Computed values

Q: What does PBE give for NaLiO8Cl2 (Amm2)?
A: The unit-cell volume is 329.2 Å³ and the number of atoms in the cell is 24.

Q: What does r²SCAN give for Fe2NiP (I-4)?
A: The unit cell volume (32 atoms) is 355.8 Å³ and the volume per atom is 11.12 Å³.

Task: estimate the PBEsol result for TaCoNiSi3 (R3m).
Answer: conventional cell volume (hexagonal axes, Z = 3) 248.7 Å³ and volume per atom 13.82 Å³

Q: What does PBEsol give for chalcopyrite AgInSe2 (I-42d)?
A: The unit cell volume (16 atoms) is 436.6 Å³ and the volume per atom is 27.29 Å³.

Q: What does r²SCAN give for Ag3Ba2Se2Te2 (I4/mmm)?
A: The volume of the unit cell (Z = 2) is 542.5 Å³.

Q: What does r²SCAN give for BSc3Tl (Pm-3m)?
A: The volume of the conventional unit cell is 102.5 Å³ and the number of atoms in the cell is 5.

Task: estimate the r²SCAN result for TaPt12Al3 (P4/mmm).
Answer: unit cell volume (Z = 1) 239.5 Å³ and volume per atom 14.97 Å³

Q: What does LDA give for O4TiZr (Pmmn)?
A: The cell volume is 121.0 Å³, the number of formula units Z is 2 and the volume per atom is 10.08 Å³.

Q: What does PBEsol give for AuCu (Pm-3m)?
A: The unit-cell volume is 28.36 Å³ and the number of atoms in the cell is 2.

Task: estimate the PBEsol result for Cs2MgPbS3Se (Cm).
Answer: cell volume 482.0 Å³ and number of atoms in the cell 16

Q: What does r²SCAN give for AgSrZn2 (Pmn2_1)?
A: The cell volume V (Z = 2) is 184.4 Å³.

Q: What does r2SCAN+D3(BJ) give for Cu2GeP2SiZr2 (P-4m2)?
A: The volume of the unit cell is 121.3 Å³ and the number of formula units Z is 1.

Q: What does PBE give for GaIn3Sb4 (Pm)?
A: The unit cell volume is 278.6 Å³, the number of formula units Z is 1 and the volume per atom is 34.83 Å³.

Q: What does r2SCAN+U give for MnNaO2 (I-42d)?
A: The unit cell volume (16 atoms) is 192.6 Å³.

Q: What does r2SCAN+rVV10 give for Cd2Cl6Sr (P-31m)?
A: The conventional cell volume is 243.2 Å³ and the number of atoms in the cell is 9.

Task: estimate the r2SCAN+rVV10 result for As3BrHg2 (C2/c).
Answer: conventional cell volume 610.3 Å³ and number of atoms in the cell 24

Task: estimate the PET-MAD-S 1.6 (machine-learned potential) result for HfZrRe4 (P63mc).
Answer: unit cell volume 206.9 Å³ and number of formula units Z 2

Task: estimate the r²SCAN result for MgAl2SiN4 (I-42m).
Answer: unit cell volume 167.5 Å³ and number of atoms in the cell 16

Task: estimate the r2SCAN+rVV10 result for F6Na3Rh (Fm-3m).
Answer: unit-cell volume (40 atoms) 540.4 Å³

Task: estimate the r²SCAN result for Zr6PtIn (Pm-3).
Answer: unit cell volume (8 atoms) 169.5 Å³

Q: What does GFN1-xTB (tight binding) give for C5Si4Sn (R3m)?
A: The cell volume (hexagonal axes) is 349.0 Å³ and the number of formula units Z is 3.

Task: estimate the SevenNet-0 (machine-learned potential) result for Cu5Ge (Cmmm).
Answer: cell volume V (12 atoms) 150.3 Å³ and volume per atom 12.52 Å³

Task: estimate the r²SCAN result for CuMgMnPtSe4 (P-4m2).
Answer: unit cell volume 369.4 Å³, number of formula units Z 2 and volume per atom 23.09 Å³

Q: What does HISS give for Hf3NbRu2 (I-4m2)?
A: The conventional cell volume is 432.4 Å³ and the number of atoms in the cell is 24.

Q: What does PET-OMat-S (machine-learned potential) give for Te-I (remark: doubtful: it relaxed to a cell whose proportions differ from the given one's by over 8%)?
A: The unit cell volume (3 atoms) is 105.5 Å³.

Q: What does r²SCAN give for CdS (P6_3/mmc)?
A: The unit-cell volume is 82.80 Å³, the number of formula units Z is 2 and the volume per atom is 20.70 Å³.

Task: estimate the r²SCAN result for Cu6SnGe (Pmm2).
Answer: volume of the unit cell 105.8 Å³ and number of atoms in the cell 8

Q: What does SevenNet-0 (machine-learned potential) give for BaPdTe (Cmcm)?
A: The unit cell volume (12 atoms) is 361.2 Å³ and the volume per atom is 30.10 Å³.

Q: What does PBEsol give for Na4H4TeS3 (P1)?
A: The unit cell volume (12 atoms) is 211.8 Å³ and the volume per atom is 17.65 Å³.

Q: What does r2SCAN+D3(BJ) give for CaO8P2Zr (C2/m)?
A: The volume of the unit cell (Z = 2) is 310.6 Å³ and the volume per atom is 12.94 Å³.

Task: estimate the r²SCAN result for Ba2O5W (Pnma).
Answer: cell volume 491.0 Å³ and number of formula units Z 4

Q: What does r2SCAN+rVV10 give for B2F8Mg (C2/m)?
A: The unit cell volume (Z = 2) is 238.5 Å³.